According to r2SCAN, CuUPO (No. 129) has a net spin moment of 0.0 μB per atom.

At the HSE06+D3 level, trifluorophosphine (No. 148) shows a net spin moment of 0.0 μB per atom.

According to r²SCAN+rVV10, TaGaCs<sub>2</sub>Se<sub>3</sub>S<sub>2</sub> (No. 5) has a net spin moment of 0.0 μB per atom.

At the r2SCAN level, CdGdSbO (No. 129) shows a net spin moment of 0.0 μB per atom.

According to r²SCAN+rVV10, PtNiF<sub>2</sub> (No. 166) has a net spin moment of 0.6 μB per atom.

At the r2SCAN level, V4CrGa (C2/m) shows a net spin moment of 0.0 μB per atom.

According to r²SCAN+U, InCu<sub>2</sub>F<sub>6</sub> (No. 2) has a net spin moment of 0.1 μB per atom.

According to vdW-DF3-opt2, hcp Tm (P63/mmc) (remark: 4f moments left out) has a net spin moment of 0.0 μB per atom. As measured, it has a saturation moment per atom of 7.14 μB.

At the r2SCAN level, NpGe3 (P4/mmm) shows a net spin moment of 0.0 μB per atom.

According to r2SCAN, InGa2Ge3 (Cm) has a net spin moment of 0.0 μB per atom.

At the r2SCAN level, Sn<sub>3</sub>TiCa<sub>4</sub>O<sub>12</sub> (No. 161) shows a net spin moment of 0.0 μB per atom.

At the HSE06 level, Ru<sub>2</sub>MnMg (No. 166) (+3% biaxial strain in the (0001) plane) shows a net spin moment of 0.3 μB per atom.

According to r2SCAN, InAu<sub>2</sub>PtBa<sub>8</sub> (No. 10) has a net spin moment of 0.0 μB per atom.

At the r2SCAN level, In<sub>3</sub>Ba<sub>9</sub>N<sub>2</sub> (No. 164) shows a net spin moment of 0.2 μB per atom.

According to r²SCAN+U, PuNp<sub>2</sub>F<sub>11</sub> (No. 72) has a net spin moment of 0.8 μB per atom.

At the r2SCAN level, BiSn<sub>5</sub>Y<sub>8</sub> (No. 82) shows a net spin moment of 0.1 μB per atom.